Calculated properties

| crystal | space group | functional | remark | result |
|---|---|---|---|---|
| NiAs-type TiTe | - | DFT (LDA) | - | cell volume 80.87 Å³; number of atoms in the cell 4; volume per atom 20.22 Å³ |
| Al₂InSc₃Y₂N₈ | Pm, No. 6 | PET-MAD-S 1.6 (machine-learned potential) | - | cell volume 184.4 Å³; number of formula units Z 1; volume per atom 11.52 Å³ |
| MgZnSn₂O₆ (magnesium zinc tin oxide) | R3, No. 146 | rigid-ion Morse (force field) | - | cell volume (hexagonal axes) 340.1 Å³; number of formula units Z 3; volume per atom 11.34 Å³ |
| GeSb₄Se₄ | P3̄m1, No. 164 | r²SCAN+rVV10 | - | cell volume (9 atoms) 244.7 Å³ |
| FeZnTe₂ (iron zinc telluride) | R3m, No. 160 | DFT (LDA) | not the ground state | cell volume (hexagonal axes) 304.6 Å³; number of formula units Z 3 |
| Co₇Ge (cobalt germanide) | Cmcm, No. 63 | DFT-r2SCAN | - | cell volume 361.0 Å³; number of atoms in the cell 32; volume per atom 11.28 Å³ |
| Hf₂FePtSb₂ (hafnium iron platinum antimonide) | I4̄2d, No. 122 | r²SCAN+rVV10 | - | cell volume (24 atoms) 471.9 Å³; volume per atom 19.66 Å³ |
| ZrRuCo₂C (zirconium ruthenium cobalt carbide) | P4/mmm, No. 123 | r²SCAN+rVV10 | - | cell volume (5 atoms) 59.22 Å³; volume per atom 11.84 Å³ |